Simulation summary

Within r²SCAN+rVV10, Ag$_2$RaS$_4$Sn [I222, no. 23] is found to have an electron m* (∥ a) of 0.24 mₑ, a b-axis electron effective mass of 0.32 mₑ and an electron mass parallel to the c-axis of 0.44 mₑ.

Within r2SCAN meta-GGA, Cr$_2$KO$_8$Pd [P$\bar{3}$, no. 147] is found to have a m$_e$* (DOS) of 8.1 mₑ, a N$_c$ at room temperature of 5.8e+20 per cm³, an E(next same-spin CB) − E(lowest CB) of 0.02 eV, a hole eff. mass of 3.1 mₑ, a valence band DOS mass of 6.8 mₑ and an effective valence band density of states (300 K) of 4.5e+20 per cm³.

SrCa7Mn6Al2O20 [P1] was studied in r²SCAN+U, where its E above hull equals 77 meV/atom and its ρ equals 4.08 g/cm³.

Within PBEsol+DMFT at 600 K, FeInLa$_3$S$_7$ [P6$_3$, no. 173] (double counting: following, kelvin: 600) is found to have a proportion of states on the magnetic ions at the poorer edge of the DMFT band gap, defined as 0 if the gap is absent or set by a broad band of 17 %.